Simulation summary

According to LDA, trigonal Pd2In3 (No. 164) has a volume of the conventional unit cell of 95.49 Å³, a number of formula units Z of 1 and a volume per atom of 19.10 Å³.
At the HSEsol level, rhombohedral YInNHS2 (No. 166) shows a conventional cell volume (hexagonal axes, 36 atoms) of 648.4 Å³.
According to MACE-MPA-0 (machine-learned potential), monoclinic YWAs3 (No. 11) has a cell volume V of 300.8 Å³, a number of atoms in the cell of 10 and a volume per atom of 30.08 Å³.
According to PBE0, monoclinic CsBiGeS4 (No. 14) has a volume of the conventional unit cell (Z = 4) of 853.7 Å³.
According to GGA-PBEsol, rhombohedral SrCa3Ir2Rh6 (No. 160) has a volume of the conventional unit cell (hexagonal axes, 36 atoms) of 638.5 Å³.
At the PET-OMat-S (machine-learned potential) level, cubic LaFeF6 (No. 225) shows a cell volume of 631.9 Å³ and a number of atoms in the cell of 32.
At the r²SCAN level, tetragonal Ba2Nb7O8F2 (No. 139) shows a volume of the unit cell (Z = 2) of 539.2 Å³.
According to r²SCAN, tetragonal BaCoRuAs2 (No. 119) has a unit cell volume (10 atoms) of 205.0 Å³.